{"formula": "SrAs", "sg": "Immm", "case": "(100) surface, 9.1 Å film", "xc": "DFT-PBEsol", "CBM depth below vacuum [eV]": 2.77}
{"formula": "intermetallic Au8Zn", "sg": "I4/mmm", "xc": "DFT-r2SCAN", "minimum Au–Zn interatomic distance [Å]": 2.83, "first-neighbor distance r(Au–Au) [Å]": 2.84}